{"compound": "Ba3MgGa", "space_group": "Cmcm", "method": "r2SCAN+rVV10", "convex hull distance ΔE_hull [meV/atom]": 62, "E_coh per atom [eV/atom]": 2.49, "density of states at the Fermi level [per eV per atom]": 0.62, "bare electronic specific heat coefficient γ [mJ/(mol K²)]": 7.30, "calculated density [g/cm3]": 4.05}